At the r²SCAN level, K3Cr11S18 [C2/m] shows an average self-force constant of K of 25 N/m, an average self-force constant of Cr of 185 N/m and an average self-force constant of S of 144 N/m.